Computed values

BEEF-vdW predicts that orthorhombic SO$_2$ (space group Aea2) has a lowest zone-center optical phonon frequency (negative if imaginary) of 54.60 1/cm. r2SCAN meta-GGA gives L12 TiAl$_3$ (under biaxial strain of +0.5% in the (001) plane) a lowest zone-center optical phonon frequency (negative if imaginary) of 266.5 1/cm.